[r²SCAN+rVV10] tetragonal NaAg2SbS4 in I-42m, No. 121: energy separation between the two highest valence bands = 0.10 eV
[r²SCAN+rVV10] tetragonal Cu2MgSnTe4 in I-42m, No. 121: energy separation between the two highest valence bands = 0.00 eV
[r²SCAN] rhombohedral RaSn(BO3)2 in R-3, No. 148: energy separation between the two highest valence bands = 0.10 eV
[r²SCAN] LaBeTiN3 in P21/m: energy separation between the two highest valence bands = 0.07 eV
[r²SCAN+rVV10] orthorhombic K2NaAlBi2 in Ibam, No. 72: energy separation between the two highest valence bands = 0.00 eV
[r²SCAN+rVV10] Cs3Au2Br11 in P21/c: energy separation between the two highest valence bands = 0.00 eV
[r²SCAN+rVV10] triclinic CsTlVS3 in P-1, No. 2: energy separation between the two highest valence bands = 1.34 eV
[r²SCAN+rVV10] rhombohedral ScBr3 in R-3, No. 148: energy separation between the two highest valence bands = 0.00 eV
[r²SCAN+rVV10] Ca3AsP in P21/c: energy separation between the two highest valence bands = 0.08 eV
[r²SCAN+rVV10] monoclinic BaBiBSe4 in P21/m, No. 11: energy separation between the two highest valence bands = 0.24 eV
[r²SCAN] monoclinic Pb10O4(BO3)3I3 in Cc, No. 9: energy separation between the two highest valence bands = 0.00 eV
[r²SCAN] triclinic IrSi3P3 in P1, No. 1: energy separation between the two highest valence bands = 0.50 eV
[r²SCAN] rhombohedral CaBi2ZrO6 in R3, No. 146: energy separation between the two highest valence bands = 0.08 eV
[r²SCAN] monoclinic Sr2AlH7 in C2/c, No. 15: energy separation between the two highest valence bands = 0.00 eV
[r²SCAN+rVV10] orthorhombic BeSeO4·4H2O in Cmce, No. 64: energy separation between the two highest valence bands = 0.00 eV
[r²SCAN] hexagonal perovskite RbMgH3 in P63/mmc, No. 194: energy separation between the two highest valence bands = 0.29 eV
[r²SCAN] orthorhombic AgAuF4 in Fddd, No. 70: energy separation between the two highest valence bands = 0.00 eV
[r²SCAN+rVV10] triclinic NaScSn2F8 in P-1, No. 2: energy separation between the two highest valence bands = 0.41 eV
[r²SCAN+rVV10] Ca2SnS4 in Pnma: energy separation between the two highest valence bands = 0.00 eV
[r²SCAN+rVV10] monoclinic C6H10S in C2/c, No. 15: energy separation between the two highest valence bands = 0.00 eV
[r²SCAN+rVV10] monoclinic C10H16N4O5 in C2/c, No. 15: energy separation between the two highest valence bands = 0.00 eV
[r²SCAN] BiMgS2Br in C2/m: energy separation between the two highest valence bands = 0.05 eV
[r²SCAN+rVV10] monoclinic CsAgHfS3 in P21/m, No. 11: energy separation between the two highest valence bands = 0.36 eV
[r²SCAN] tetragonal Ba3Ti2S7 in I4/mmm, No. 139: energy separation between the two highest valence bands = 0.00 eV
[r²SCAN] orthorhombic AgTa3O8 in Ibam, No. 72: energy separation between the two highest valence bands = 0.07 eV
[r²SCAN+rVV10] orthorhombic Na4Ra3P4 in Immm, No. 71: energy separation between the two highest valence bands = 0.01 eV
[r²SCAN] painite (CaAl9ZrO15(BO3)): energy separation between the two highest valence bands = 0.00 eV
[r²SCAN+rVV10] TlBr3 in R-3: energy separation between the two highest valence bands = 0.00 eV
[r²SCAN+rVV10] tetragonal Rb2ZnGeSe4 in I-42m, No. 121: energy separation between the two highest valence bands = 0.00 eV
[r²SCAN+rVV10] monoclinic Cs2BaPb2Se4 in C2/m, No. 12: energy separation between the two highest valence bands = 0.29 eV
[r²SCAN] trigonal Rb2LiAlH6 in P-3m1, No. 164: energy separation between the two highest valence bands = 0.26 eV
[r²SCAN+rVV10] SmTbO2Br2 in P4mm: energy separation between the two highest valence bands = 0.03 eV